compound & space group & theory & result \\
\hline
Ti$_{2}$MnPd$_{9}$ & P4/mmm, #123 & DFT (r2SCAN) & shortest Ti–Pd distance 2.69 Å; minimum Pd–Pd interatomic distance 2.74 Å; shortest Mn–Pd distance 2.75 Å \\
NaPbBr$_{2}$Cl & Cmcm, #63 & r2SCAN+rVV10 & shortest Na–Cl distance 2.70 Å; shortest Pb–Cl distance 2.88 Å; shortest Na–Br distance 2.94 Å \\
HgIn$_{4}$As$_{4}$Se & R3m, #160 & r2SCAN+rVV10 & shortest Hg–As distance 2.56 Å; shortest In–Se distance 2.60 Å; shortest In–As distance 2.63 Å \\
BiGaTi2S6 & P21/m & DFT (r2SCAN) & shortest Ga–S distance 2.25 Å; shortest Ti–S distance 2.39 Å; shortest Bi–S distance 2.62 Å \\